Mg₂La₃In in Cmmm
functional: DFT-PBEsol
lowest optical phonon at the zone centre (negative if imaginary): 17.63 cm⁻¹
electron-phonon coupling constant λ: 0.884
electrons' mean free path at 300 K: 2.123 nm

Ta₅VPd₂ in P4̄m2
functional: MACE-MPA-0 (machine-learned potential)
lowest optical phonon at the zone centre (negative if imaginary): 77.43 cm⁻¹

SnGeO3 in R-3
functional: DFT (LDA)
lowest optical phonon at the zone centre (negative if imaginary): 114.6 cm⁻¹

Ni₂AuAg in Fm3̄m, in the unit cell of Ni₂AuSn
functional: AM05
lowest optical phonon at the zone centre (negative if imaginary): 121.5 cm⁻¹